Calculated properties

PBEsol gives Au1 H5 Li2 (I4mm) (remark: doubtful: two programs disagree under PBEsol) a wavenumber of the lowest-lying optical phonon at the Brillouin zone centre (negative if imaginary) of 73.60 cm^-1.
r2SCAN gives calcium metavanadate (C2/m) (temperature: 300 K) a lattice contribution to the thermal conductivity parallel to a of 2.1 W/m-K, a κL along b of 6.7 W/m-K and a lattice thermal conductivity κl in the c direction of 3.5 W/m-K.